Simulation summary

rubidium tetrathiotungstate (100) [Pnma] (outermost layer RbS₂, subsurface S, a half layer of W and Rb) was studied in r2SCAN+rVV10, where its surface energy equals 0.34 J/m2. Within DFT-r2SCAN, ordered Ba₀.₂₅Sr₀.₇₅O (110) [Pm3̄m] is found to have a surface energy of 0.76 J/m2. Within DFT-r2SCAN, beta-niobium subcarbide (101̄0) is found to have a surface energy of 3.10 J/m2. The (110) surface of Ca4SiN4 [P21/c] was studied in DFT-r2SCAN, where its surface energy equals 1.18 J/m2.